In0.875Ga0.125As0.4375P0.5625/In0.875Ga0.125P on InP(001) | HSE06 + spin-orbit coupling | electron barrier from the first layer into the second 0.200 eV | hole barrier from the first layer into the second 0.207 eV | computed first layer's gap 0.939 eV | computed second layer's gap 1.35 eV
KTaO3/LaAlxGa1−xO3 (x = 0.25), strained to SrTiO3 (001) | a dielectric-dependent hybrid + spin-orbit coupling (remark: this method failed a lab check: barrier for electrons) | electron barrier from the first layer into the second 2.321 eV
GaAs1−xPx (x = 0.5625)/In0.5625Al0.4375As0.6875P0.3125, strained to GaAs (001) | HSE06 + spin-orbit coupling | electron barrier from the first layer into the second -0.108 eV | hole barrier from the first layer into the second 0.039 eV | computed first layer's gap 1.711 eV | computed second layer's gap 1.642 eV
Si0.3125Ge0.59375Sn0.09375/Ge, strained to Si0.5Ge0.5 (001) | HSE06 + spin-orbit coupling | electron barrier from the first layer into the second 0.167 eV | hole barrier from the first layer into the second -0.104 eV | computed first layer's gap 0.618 eV | computed second layer's gap 0.681 eV
In0.125Al0.875As0.0625P0.9375/AlxGa1−xAs (x = 0.8125), strained to AlAs0.5P0.5 (001) | HSE06 + spin-orbit coupling | electron barrier from the first layer into the second 0.267 eV | hole barrier from the first layer into the second -0.551 eV | computed first layer's gap 2.112 eV | computed second layer's gap 1.828 eV
AlxGa1−xSb (x = 0.6875)/AlSb, strained to InAs (001) | HSE06 + spin-orbit coupling | electron barrier from the first layer into the second -0.0247 eV | hole barrier from the first layer into the second 0.146 eV | computed first layer's gap 1.30 eV | computed second layer's gap 1.42 eV
Al0.8125Ga0.1875P/In0.3125Ga0.6875P on GaP(001) | HSE06 + spin-orbit coupling | electron barrier from the first layer into the second 0.386 eV | hole barrier from the first layer into the second -0.617 eV | computed first layer's gap 2.21 eV | computed second layer's gap 1.98 eV
Si1−xGex (x = 0.59375)/Si1−xGex (x = 0.9375), strained to Ge (001) | HSE06 + spin-orbit coupling | electron barrier from the first layer into the second 0.248 eV | hole barrier from the first layer into the second -0.198 eV | computed first layer's gap 0.710 eV | computed second layer's gap 0.760 eV
In0.625Al0.375As0.75Sb0.25/AlAs1−xSbx (x = 0.8125), strained to GaSb (001) | HSE06 + spin-orbit coupling | electron barrier from the first layer into the second 0.763 eV | hole barrier from the first layer into the second 0.001 eV | computed first layer's gap 0.676 eV | computed second layer's gap 1.441 eV
In0.25Al0.3125Ga0.4375N/AlxGa1−xN (x = 0.125), strained to GaN (0001) | HSE06 + spin-orbit coupling | electron barrier from the first layer into the second 0.463 eV | computed first layer's gap 2.904 eV | computed second layer's gap 3.466 eV
Zn0.875Cd0.125Se0.1875Te0.8125/InAs, strained to InAs (110) | HSE06 + spin-orbit coupling (remark: this method failed a lab check: barrier for electrons) | electron barrier from the first layer into the second -1.193 eV
KxAg1−xTaO3 (x = 0.5)/AgSbO3, strained to LSAT (001) | a dielectric-dependent hybrid + spin-orbit coupling (remark: this method failed a lab check: barrier for electrons) | electron barrier from the first layer into the second -1.98 eV
AlSb/InxGa1−xSb (x = 0.25), strained to AlSb (001) | HSE06 + spin-orbit coupling | electron barrier from the first layer into the second -0.669 eV | hole barrier from the first layer into the second -0.528 eV | computed first layer's gap 1.543 eV | computed second layer's gap 0.346 eV
GaAs/Al0.375Ga0.625As on Al0.9375Ga0.0625As(001) | HSE06 + spin-orbit coupling | electron barrier from the first layer into the second 0.292 eV | hole barrier from the first layer into the second 0.223 eV | computed first layer's gap 1.27 eV | computed second layer's gap 1.79 eV
β-Al0.25In0.25Ga1.5O3/β-(AlxIn1−x)2O3 (x = 0.75), strained to β-Al0.5In0.5GaO3 (010) | a dielectric-dependent hybrid + spin-orbit coupling | electron barrier from the first layer into the second 0.827 eV | computed first layer's gap 4.86 eV | computed second layer's gap 5.94 eV
AlAs/In0.5Al0.5As0.6875P0.3125, strained to GaAs (001) | HSE06 + spin-orbit coupling | electron barrier from the first layer into the second 0.115 eV | hole barrier from the first layer into the second -0.275 eV | computed first layer's gap 1.971 eV | computed second layer's gap 1.812 eV
Zn0.3125Mg0.6875S0.8125Se0.1875/MgS0.9375Se0.0625 on Zn0.9375Cd0.0625Se(001) | HSE06 + spin-orbit coupling | electron barrier from the first layer into the second 0.226 eV | hole barrier from the first layer into the second 0.461 eV | computed first layer's gap 3.652 eV | computed second layer's gap 4.339 eV
Si/Si0.875Ge0.09375Sn0.03125 on Si(001) | HSE06 + spin-orbit coupling | electron barrier from the first layer into the second 0.0128 eV | hole barrier from the first layer into the second -0.232 eV | computed first layer's gap 1.12 eV | computed second layer's gap 0.903 eV
AlxGa1−xAs (x = 0.3125)/AlxGa1−xAs (x = 0.4375), strained to GaAs (001) | HSE06 + spin-orbit coupling | electron barrier from the first layer into the second 0.124 eV | hole barrier from the first layer into the second 0.074 eV | computed first layer's gap 1.718 eV | computed second layer's gap 1.916 eV
SrxCa1−xSnO3 (x = 0.5)/La0.5Y0.5Ga0.5Sc0.5O3, strained to La0.5Y0.5Ga0.5Sc0.5O3 (001) | a dielectric-dependent hybrid + spin-orbit coupling (remark: this method failed a lab check: barrier for electrons) | electron barrier from the first layer into the second 2.466 eV